Simulation summary

At the DFT-r2SCAN level, Co2VAl in Fm-3m shows a log moment slope with log volume of 0.79 and a hydrostatic bulk modulus of 205 GPa.
According to r²SCAN+rVV10 with HSE06 band edges, the P$_\text{Al}$ defect in orthorhombic Sr$_3$AlP$_3$ in Cmce (remark: further charges may be stable) has a zero phonon line (electron capture at charge +1) of 0.91 eV, a relaxation energy (electron capture at charge +1) of 0.62 eV, a mean phonon energy (electron capture at charge +1) of 21 meV, a lower bound on the Huang Rhys factor (electron capture at charge +1) of 29.8 and a classical barrier to nonradiative capture (electron capture at charge +1) of 0.03 eV.